Within r2SCAN meta-GGA, AgPtF6 (C2/m) is found to have an electron density of states mass of 7.8 m_e, an effective density of conduction states at 300 K of 5.4e+20 per cm³, a distance to the next conduction band of its spin of 2.23 eV, a hole mass of 4.1 m_e, a hole density of states mass of 4.9 m_e and an effective density of valence states at 300 K of 2.7e+20 per cm³. Within r2SCAN meta-GGA, Li4SrN2 (I41/amd) is found to have an electron density of states mass of 0.31 m_e, an effective density of conduction states at 300 K of 4.2e+18 per cm³, a distance to the next conduction band of 1.23 eV, a hole mass of 4.6 m_e, a hole density of states mass of 7.2 m_e and an effective density of valence states at 300 K of 4.9e+20 per cm³. Within r2SCAN meta-GGA, CsSbP2O8 (P-3, No. 147) is found to have an electron density of states mass of 1.1 m_e, an effective density of conduction states at 300 K of 3e+19 per cm³, a distance to the next conduction band of 3.06 eV, a hole mass of 4.1 m_e, a hole density of states mass of 7.4 m_e and an effective density of valence states at 300 K of 5.1e+20 per cm³. C6H5IO (P212121, No. 19) was studied in r2SCAN+rVV10, where its electron density of states mass equals 6.8 m_e, its effective density of conduction states at 300 K equals 4.5e+20 per cm³, its distance to the next conduction band equals 0.00 eV, its hole mass equals 4.1 m_e, its hole density of states mass equals 7.0 m_e and its effective density of valence states at 300 K equals 4.6e+20 per cm³. Within r2SCAN meta-GGA, GaAg2SbS4 (Pmn21, No. 31) is found to have an electron density of states mass of 0.78 m_e, an effective density of conduction states at 300 K of 1.7e+19 per cm³, a distance to the next conduction band of 0.05 eV, a hole mass of 0.92 m_e, a hole density of states mass of 1.3 m_e and an effective density of valence states at 300 K of 3.6e+19 per cm³. WZrMgO6 (P42nm, No. 102) was studied in r2SCAN meta-GGA, where its electron density of states mass equals 5.5 m_e, its effective density of conduction states at 300 K equals 3.2e+20 per cm³, its distance to the next conduction band equals 0.24 eV, its hole mass equals 2.1 m_e, its hole density of states mass equals 2.1 m_e and its effective density of valence states at 300 K equals 7.5e+19 per cm³. Ag2Ge3Br8 (C2/m, No. 12) was studied in r2SCAN+rVV10, where its electron density of states mass equals 0.77 m_e, its effective density of conduction states at 300 K equals 1.7e+19 per cm³, its distance to the next conduction band equals 0.29 eV, its hole mass equals 0.80 m_e, its hole density of states mass equals 1.3 m_e and its effective density of valence states at 300 K equals 3.8e+19 per cm³. Mn4B2S6O25 (P-3, No. 147) was studied in r2SCAN+U, where its electron density of states mass equals 11 m_e, its effective density of conduction states at 300 K equals 9.5e+20 per cm³, its distance to the next conduction band of its spin equals 0.00 eV, its distance to the conduction bottom of the other spin equals 0.05 eV, its hole mass equals 21 m_e and its hole density of states mass equals 15 m_e.